When Na$_{3}$TaNb$_{2}$O$_{9}$ in P$\bar{3}$m1, no. 164 is calculated with GGA-PBE, the volume of the conventional unit cell (15 atoms) is 188.1 Å³.
When Mg$_{8}$Al in C2/m, no. 12 is calculated with r2SCAN+rVV10, the volume of the conventional unit cell is 777.6 Å³ and the number of atoms in the cell is 36.
We ran r2SCAN+rVV10 on zirconium monotelluride in P$\bar{6}$m2, no. 187 and found that its volume of the conventional unit cell (2 atoms) is 47.96 Å³ and its volume per atom is 23.98 Å³.
We ran r²SCAN on LiSmSiO4 in I-4 and found that its volume of the conventional unit cell (14 atoms) is 160.4 Å³.
When RhGe$_{7}$Te$_{16}$ in C2, no. 5 is calculated with r2SCAN+rVV10, the volume of the conventional unit cell (48 atoms) is 1547 Å³.
When Li2YBiI6 in P21/m is calculated with r2SCAN+D4, the volume of the conventional unit cell is 772.2 Å³, the number of formula units Z is 2 and the volume per atom is 38.61 Å³.
When Nb$_{3}$Ru$_{4}$In in R$\bar{3}$m, no. 166 is calculated with HSE03, the volume of the conventional unit cell (hexagonal axes) is 375.9 Å³ and the number of atoms in the cell is 24.
We ran GGA-PBEsol on Ge2Si in C2/m and found that its volume of the conventional unit cell (Z = 4) is 263.2 Å³.